LiFeAs (P4/nmm) / r2SCAN / states at the Fermi level 0.076 per eV per atom
Pd3ZnIn2 (P4/mmm) / r2SCAN / states at the Fermi level 0.33 per eV per atom
MgPt<sub>3</sub>Cu<sub>2</sub> (Cmmm, no. 65) / r2SCAN / states at the Fermi level 0.40 per eV per atom
Rh<sub>3</sub>Pt<sub>7</sub> (C2/m, no. 12) / r2SCAN / states at the Fermi level 1.34 per eV per atom
BaCe<sub>2</sub>Se<sub>3</sub> (P-3m1, no. 164) / r²SCAN+rVV10 / states at the Fermi level 0.64 per eV per atom
ZrRh<sub>7</sub> (Fm-3m, no. 225) / r2SCAN / states at the Fermi level 0.86 per eV per atom
RuN<sub>2</sub> (Pnnm, no. 58) / r2SCAN / states at the Fermi level 0.34 per eV per atom
BaPt (P6<sub>3</sub>/mmc, no. 194) / r2SCAN / states at the Fermi level 0.25 per eV per atom
Cu<sub>3</sub>Al (Pmmn, no. 59) / r2SCAN / states at the Fermi level 0.32 per eV per atom
SbAs<sub>3</sub> (Pmm2, no. 25) / r2SCAN / states at the Fermi level 0.081 per eV per atom
NaAu2Sb2 (C2/m) / r²SCAN+rVV10 / states at the Fermi level 0.21 per eV per atom
PtCuZnAl (F-43m) / r2SCAN / states at the Fermi level 0.26 per eV per atom
rhombohedral SmAu3Al7 (R-3c, rhombohedral) / r2SCAN / states at the Fermi level 0.18 per eV per atom
Pd<sub>7</sub>P<sub>2</sub>Te (I4/mmm, no. 139) / r2SCAN / states at the Fermi level 0.53 per eV per atom
La<sub>3</sub>Ir<sub>4</sub>P<sub>4</sub> (Immm, no. 71) / r2SCAN / states at the Fermi level 0.34 per eV per atom
Sr<sub>2</sub>Ir<sub>2</sub>Ge (C2/c, no. 15) / r2SCAN / states at the Fermi level 0.21 per eV per atom